DFT results

Formula; Space group; System; Functional; Result; measured
Ba(BrO3)2·H2O; C2/c; -; r2SCAN; "crystallographic density D_x 3.95 g/cm^3; energy relative to competing phases 98 meV/atom; cohesive energy E_c 3.26 eV/atom"; density 3.99 g/cm³ (printed as specific gravity)
LiCa2Ir; Fm-3m; -; r2SCAN; "crystallographic density D_x 5.32 g/cm^3; energy relative to competing phases 67 meV/atom; cohesive energy E_c 3.44 eV/atom; Fermi-level density of states 0.22 per eV per atom"; -
ClO2F; Cm; -; r2SCAN+rVV10; "crystallographic density D_x 2.26 g/cm^3; energy relative to competing phases 8 meV/atom; cohesive energy E_c 2.28 eV/atom"; -
NpAs; Fm-3m; -; r2SCAN; "crystallographic density D_x 9.90 g/cm^3; cohesive energy E_c 5.02 eV/atom"; -
Co2SrSbO6; P312; -; r2SCAN+U; "crystallographic density D_x 5.19 g/cm^3; energy relative to competing phases 50 meV/atom"; -
CoCuCsF6; C2/c; -; r2SCAN+U; "crystallographic density D_x 4.47 g/cm^3; energy relative to competing phases -4 meV/atom"; -
Nb8P8HS8; Cmmm; spin polarisation off; r2SCAN; "crystallographic density D_x 5.21 g/cm^3; cohesive energy E_c 4.98 eV/atom; Fermi-level density of states 0.40 per eV per atom"; -
CsZnSbTe3; Cmcm; -; r2SCAN+rVV10; "crystallographic density D_x 5.53 g/cm^3; energy relative to competing phases -12 meV/atom; cohesive energy E_c 2.75 eV/atom; Fermi-level density of states 0.03 per eV per atom"; -
PdMn3; Pm-3m; -; PBE; "crystallographic density D_x 8.30 g/cm^3; energy relative to competing phases 140 meV/atom; cohesive energy E_c 3.86 eV/atom; Fermi-level density of states 0.77 per eV per atom"; -
Ag2BaSiS4; I222; -; r2SCAN+rVV10; "crystallographic density D_x 4.67 g/cm^3; energy relative to competing phases -28 meV/atom; cohesive energy E_c 4.28 eV/atom"; -
BiKCs2Cl6; Fm-3m; -; r2SCAN+rVV10; "crystallographic density D_x 3.43 g/cm^3; energy relative to competing phases 24 meV/atom; cohesive energy E_c 3.23 eV/atom"; -
CaLiBO3; P63/m; -; r2SCAN; "crystallographic density D_x 2.57 g/cm^3; energy relative to competing phases 33 meV/atom; cohesive energy E_c 5.90 eV/atom"; -
PbGe4Se5; P3m1; -; vdW-DF3-opt2; "crystallographic density D_x 6.09 g/cm^3; energy relative to competing phases 38 meV/atom"; -
B20 CoSi; P213; -; r2SCAN; "crystallographic density D_x 6.86 g/cm^3; cohesive energy E_c 5.18 eV/atom; Fermi-level density of states 0.14 per eV per atom"; density 6.582 g/cm³ (X-ray)
Tl2CdSe4; I-4; -; r2SCAN+rVV10; "crystallographic density D_x 6.78 g/cm^3; energy relative to competing phases 42 meV/atom; cohesive energy E_c 2.78 eV/atom"; -
TiBa2O4; P21/m; -; PBE; "crystallographic density D_x 4.73 g/cm^3; energy relative to competing phases 62 meV/atom; cohesive energy E_c 6.05 eV/atom"; TiBa2O4 (P21/c): density 5.3 g/cm³ (pycnometric)